Simulation summary

Within PBEsol, cubic uranium monoxide (UO) (space group Fm-3m, no. 225) is found to have a conventional cell volume (8 atoms) of 110.3 Å³.
Within r²SCAN+rVV10, Ni2Mn3V3O12 (space group R3) is found to have a conventional cell volume (hexagonal axes) of 586.8 Å³, a number of atoms in the cell of 60 and a volume per atom of 9.780 Å³.
Within r²SCAN, orthorhombic ScW4B (space group Cmcm, no. 63) is found to have a conventional cell volume (Z = 4) of 355.0 Å³ and a volume per atom of 14.79 Å³.
Within PBE, tetragonal ordered Hf0.25Zr0.5Ti0.25Se2 (space group P-4m2, no. 115) is found to have a conventional cell volume of 282.4 Å³ and a number of atoms in the cell of 12.
Within MACE-MPA-0 (machine-learned potential), trigonal TlSbTeO6 (space group P312, no. 149) is found to have a conventional cell volume (9 atoms) of 155.7 Å³ and a volume per atom of 17.30 Å³.
orthorhombic ordered In0.5Al0.5Sb (space group Pmmn, no. 59) was studied in HISS (remark: doubtful: it relaxed to a cell whose proportions differ from the given one's by over 8%), where its conventional cell volume equals 199.0 Å³ and its number of atoms in the cell equals 8.
α-lithium gallium oxide (space group R-3m, no. 166) was studied in HSE06, where its conventional cell volume (hexagonal axes) equals 105.5 Å³, its number of formula units Z equals 3 and its volume per atom equals 8.790 Å³.
cubic TaAl (space group Pm-3m, no. 221) was studied in PET-OMat-S (machine-learned potential), where its conventional cell volume (Z = 1) equals 33.49 Å³.
Within MACE-MPA-0 (machine-learned potential), monoclinic NaLiO4 (space group P2/m, no. 10) is found to have a conventional cell volume of 70.09 Å³ and a number of formula units Z of 1.
tetragonal BaMg4GeSi2 (space group P4/mmm, no. 123) was studied in WC, where its conventional cell volume (8 atoms) equals 181.3 Å³.
tetragonal FeCoAl2 (space group P4/mmm, no. 123) was studied in r²SCAN, where its conventional cell volume equals 46.96 Å³, its number of formula units Z equals 1 and its volume per atom equals 11.74 Å³.
Within PBE, trigonal ordered Sn0.25Si0.75 (space group P3m1, no. 156) is found to have a conventional cell volume of 95.82 Å³, a number of atoms in the cell of 4 and a volume per atom of 23.95 Å³.
stishovite (SiO2) (space group P42/mnm) was studied in r²SCAN, where its conventional cell volume (6 atoms) equals 46.78 Å³.
tetragonal ordered SrHf0.75Zr0.25O3 (space group P4/m, no. 83) was studied in PBE, where its conventional cell volume (20 atoms) equals 280.3 Å³.
Within WC, tetragonal YHfSb (space group I4/mmm, no. 139) is found to have a conventional cell volume (12 atoms) of 292.0 Å³.
Within r²SCAN, hexagonal SrAl2P2 (space group P63/mmc, no. 194) is found to have a conventional cell volume of 228.0 Å³, a number of atoms in the cell of 10 and a volume per atom of 22.80 Å³.
orthorhombic Cs2AgPdO4 (space group Amm2, no. 38) was studied in r²SCAN, where its conventional cell volume (Z = 2) equals 386.4 Å³.
Within MACE-MPA-0 (machine-learned potential), cubic Ca2SiGeO6 (space group Fm-3m, no. 225) is found to have a conventional cell volume of 401.8 Å³ and a number of formula units Z of 4.
Within PBE, hexagonal TaNbC2 (space group P-6m2, no. 187) is found to have a conventional cell volume of 52.91 Å³ and a number of formula units Z of 1.
cubic dicopper trioxide (Cu2O3) (space group Pn-3m, no. 224) was studied in LDA, where its conventional cell volume (Z = 2) equals 96.16 Å³.
hexagonal Y3PtAl3Si2 (space group P-62m, no. 189) was studied in WC, where its conventional cell volume (Z = 1) equals 170.7 Å³.
Within r²SCAN, chalcopyrite silver indium telluride is found to have a conventional cell volume (16 atoms) of 545.5 Å³.
Within r²SCAN, HfNbC2 (space group P4/mmm) is found to have a conventional cell volume (Z = 1) of 47.27 Å³.
Within r²SCAN, tetragonal Y5CuTe4 (space group I4/m, no. 87) is found to have a conventional cell volume of 569.0 Å³ and a number of atoms in the cell of 20.